Y$_{12}$Ni$_{5}$Al (Immm, orthorhombic) by r2SCAN → unscreened Drude plasma energy 1.71 eV, lowest plasmon frequency 12.42 eV, negative of the ratio of the real to the imaginary part of the permittivity at 633 nm 0.16, solar absorptance at zero transmittance 43 %, visible light transmittance of a 10 nm film 28 %, width of the photon-energy range with hyperbolic dispersion 0.00 eV
Zr4InAlN2 (P-6m2) by r2SCAN → unscreened Drude plasma energy 3.62 eV, lowest of the three principal unscreened plasma energies 2.62 eV, lowest plasmon frequency 14.64 eV, solar absorptance at zero transmittance 46 %, visible light transmittance of a 10 nm film 20 %, width of the photon-energy range with hyperbolic dispersion 0.00 eV
NbPd$_{9}$Bi$_{2}$ (P4/mmm, tetragonal) by r2SCAN → unscreened Drude plasma energy 3.07 eV, lowest of the three principal unscreened plasma energies 2.56 eV, negative of the ratio of the real to the imaginary part of the permittivity at 633 nm 0.12, solar absorptance at zero transmittance 38 %, visible light transmittance of a 10 nm film 16 %, width of the photon-energy range with hyperbolic dispersion 0.00 eV
BaMg$_{2}$RhGa (P4/mmm, tetragonal) by r2SCAN → unscreened Drude plasma energy 3.24 eV, lowest of the three principal unscreened plasma energies 2.85 eV, lowest plasmon frequency 11.35 eV, solar absorptance at zero transmittance 59 %, visible light transmittance of a 10 nm film 31 %, width of the photon-energy range with hyperbolic dispersion 0.00 eV
Ca$_{2}$MgPt$_{4}$Ga$_{3}$ (P-4m2, tetragonal) by r2SCAN → unscreened Drude plasma energy 4.10 eV, lowest of the three principal unscreened plasma energies 3.87 eV, lowest plasmon frequency 12.63 eV, negative of the ratio of the real to the imaginary part of the permittivity at 633 nm 0.62, solar absorptance at zero transmittance 35 %, visible light transmittance of a 10 nm film 32 %
V$_{4}$SiC$_{2}$As (P-6m2, hexagonal) by r2SCAN → unscreened Drude plasma energy 3.85 eV, lowest plasmon frequency 22.01 eV, negative of the ratio of the real to the imaginary part of the permittivity at 633 nm 0.02, solar absorptance at zero transmittance 43 %, visible light transmittance of a 10 nm film 26 %, width of the photon-energy range with hyperbolic dispersion 0.00 eV
rock-salt ScSe (Fm-3m, cubic) by r2SCAN → unscreened Drude plasma energy 6.00 eV, lowest plasmon frequency 2.50 eV, optical transparency window width ΔE above the plasmon 0.00 eV, negative of the ratio of the real to the imaginary part of the permittivity at 633 nm 1.5, solar absorptance at zero transmittance 36 %, visible light transmittance of a 10 nm film 80 %
Pt$_{4}$GaAl$_{3}$ (R3, rhombohedral) by r2SCAN → unscreened Drude plasma energy 2.98 eV, lowest plasmon frequency 19.73 eV, solar absorptance at zero transmittance 46 %, visible light transmittance of a 10 nm film 24 %, width of the photon-energy range with hyperbolic dispersion 0.00 eV, absorptive part ε$_{2}$ of the interband dielectric function averaged from 800 to 2500 nm 26
CaMgAg$_{2}$ (R-3m, rhombohedral) by r2SCAN → unscreened Drude plasma energy 6.58 eV, lowest of the three principal unscreened plasma energies 5.29 eV, lowest plasmon frequency 8.58 eV, negative of the ratio of the real to the imaginary part of the permittivity at 633 nm 1.5, solar absorptance at zero transmittance 19 %, visible light transmittance of a 10 nm film 44 %
TiTaCo$_{2}$ (P4/mmm, tetragonal) by r2SCAN → unscreened Drude plasma energy 4.05 eV, lowest of the three principal unscreened plasma energies 3.94 eV, lowest plasmon frequency 16.63 eV, solar absorptance at zero transmittance 48 %, visible light transmittance of a 10 nm film 22 %, width of the photon-energy range with hyperbolic dispersion 0.00 eV
CaPdAsO$_{6}$ (P312, trigonal) by r2SCAN → unscreened Drude plasma energy 0.98 eV, solar absorptance at zero transmittance 81 %, visible light transmittance of a 10 nm film 87 %, width of the photon-energy range with hyperbolic dispersion 0.00 eV, absorptive part ε$_{2}$ of the interband dielectric function averaged from 800 to 2500 nm 5.0
Y$_{5}$Te$_{5}$S$_{2}$ (C2/m, monoclinic) by r2SCAN+rVV10 → unscreened Drude plasma energy 1.87 eV, lowest of the three principal unscreened plasma energies 1.04 eV, lowest plasmon frequency 16.29 eV, solar absorptance at zero transmittance 73 %, visible light transmittance of a 10 nm film 70 %, width of the photon-energy range with hyperbolic dispersion 0.20 eV
Nb$_{3}$Mo$_{3}$Si$_{2}$ (R32, rhombohedral) by r2SCAN → unscreened Drude plasma energy 3.25 eV, lowest plasmon frequency 20.89 eV, solar absorptance at zero transmittance 38 %, visible light transmittance of a 10 nm film 13 %, width of the photon-energy range with hyperbolic dispersion 0.00 eV, absorptive part ε$_{2}$ of the interband dielectric function averaged from 800 to 2500 nm 57
TaFeNiAl (F-43m, cubic) by r2SCAN → unscreened Drude plasma energy 2.05 eV, lowest plasmon frequency 19.43 eV, interband transition threshold 0.57 eV, solar absorptance at zero transmittance 48 %, visible light transmittance of a 10 nm film 22 %, absorptive part ε$_{2}$ of the interband dielectric function averaged from 800 to 2500 nm 21
K$_{3}$La$_{2}$ThS$_{6}$ (C2/m, monoclinic) by r2SCAN+rVV10 → unscreened Drude plasma energy 1.82 eV, lowest of the three principal unscreened plasma energies 1.54 eV, lowest plasmon frequency 0.83 eV, optical transparency window width ΔE above the plasmon 0.13 eV, solar absorptance at zero transmittance 84 %, visible light transmittance of a 10 nm film 89 %
BaMg2Zn2Sn2 (R-3m) by r2SCAN → unscreened Drude plasma energy 3.36 eV, lowest of the three principal unscreened plasma energies 2.58 eV, lowest plasmon frequency 11.15 eV, interband transition threshold 0.32 eV, solar absorptance at zero transmittance 44 %, visible light transmittance of a 10 nm film 14 %